DFT results

PBEsol gives LaYMo2N6 (Pm) a unit cell volume (10 atoms) of 158.3 Å³.
r²SCAN gives NbGaSi (Cmcm) a conventional cell volume (12 atoms) of 184.8 Å³ and a volume per atom of 15.40 Å³.
PBE gives Hf2TiSiO8 (I-4m2) a unit-cell volume of 278.0 Å³ and a number of atoms in the cell of 24.
PET-OMat-S+D3(BJ) (machine-learned potential) predicts that CaSnS2 (Fd-3m) has a volume of the unit cell (64 atoms) of 1514 Å³.
r²SCAN predicts that Mg2Ga2O5 (Cm) has a volume of the unit cell of 364.3 Å³ and a number of atoms in the cell of 36.
PBEsol gives Y2PdZnSn4 (P4/mmm) a conventional cell volume of 174.2 Å³ and a number of atoms in the cell of 8.
PBE predicts that Zr3Si3N8 (R-3m) has a conventional cell volume (hexagonal axes) of 470.5 Å³ and a number of formula units Z of 3.
PET-OMat-S (machine-learned potential) gives SnF2 (Fm-3m) a volume of the unit cell (Z = 4) of 204.8 Å³.
r²SCAN predicts that AuCuSn (Imm2) has a volume of the conventional unit cell (6 atoms) of 116.1 Å³ and a volume per atom of 19.35 Å³.
rev-vdW-DF2 gives Ca3In2Sn (Cmmm) a cell volume of 341.3 Å³, a number of atoms in the cell of 12 and a volume per atom of 28.44 Å³.
MACE-MPA-0 (machine-learned potential) predicts that nickel trialuminide (NiAl3) (Cmmm) has a volume of the conventional unit cell (8 atoms) of 112.0 Å³.
r²SCAN gives Li2MgSnS4 (I-4) a conventional cell volume (Z = 2) of 356.5 Å³.